First-principles data

barium calcium gold arsenide BaCaAu2As2 (P-3m1), neutral Ca-on-Ba antisite defect, simulation box of 24 atoms by HSE -> calculated gap between filled and empty levels 0.000 eV
francium potassium nickel fluoride Fr2KNiF6 (I4/mmm) by HSE -> calculated gap between filled and empty levels 2.934 eV, largest spin moment on one atom 0.868 μB
magnesium cadmium sulfide MgCd2S3 (P3m1), Bi substituting for S (site 1 of 6), on 1 of 18 sublattice sites by DD-r²SCANH -> calculated gap between filled and empty levels 0.000 eV, net spin moment of the cell 1 μB, largest spin moment on one atom 0.358 μB
CoTeBr (C2/m), neutral interstitial Co, simulation box of 36 atoms by r²SCAN+rVV10 (remark: doubtful) -> calculated gap between filled and empty levels 0.000 eV
In3N2P (P1), neutral interstitial In, simulation box of 24 atoms by r²SCAN -> calculated gap between filled and empty levels 0.000 eV
3R-copper indium oxide, Ru substituting for Cu, on 1 of 7 sublattice sites by SOGGA -> calculated gap between filled and empty levels 0.000 eV
TlHgAsS3 (Cmce), Cd substituting for Tl, with 25% cadmium by DFT-LDA -> calculated gap between filled and empty levels 0.000 eV
Nb2RuSi2 (C2/m), neutral Ru vacancy, 30-atom cell by B3PW91 -> calculated gap between filled and empty levels 0.000 eV